We ran PBE on GeTiO₄ (space group F-43m) and found that its unit cell volume is 554.9 Å³, its number of atoms in the cell is 24 and its volume per atom is 23.12 Å³.

When Zr2Ni3Ga5 (space group Ibam) is calculated with r2SCAN, the unit cell volume (Z = 4) is 602.4 Å³ and the volume per atom is 15.06 Å³.

When CuIn4 (space group Ccce) is calculated with PET-OMAD-S (machine-learned potential), the unit cell volume (Z = 4) is 450.6 Å³.

When TaWMoS₆ (space group P3m1) is calculated with r²SCAN+D3(BJ), the unit cell volume is 164.6 Å³ and the number of formula units Z is 1.

When 4H-Ag (space group P63/mmc) is calculated with EAM (force field), the unit cell volume is 68.64 Å³ and the number of atoms in the cell is 4.

We ran PET-OMat-S (machine-learned potential) on Hf₃Te (space group I-4) and found that its unit cell volume (Z = 8) is 709.3 Å³.

We ran LDA on Ca₂TiSnO₆ (space group P4/mmm) and found that its unit cell volume (10 atoms) is 118.8 Å³.

When Pt₃Ag (space group I4/mmm) is calculated with PBEsol, the unit cell volume (Z = 2) is 122.5 Å³.